DFT results

Crystal	Space group	Method	Mean distance from S to its 3 nearest neighbours [Å]
Mo3VS2Se6	Pm, No. 6	r2SCAN+D3(BJ)	2.415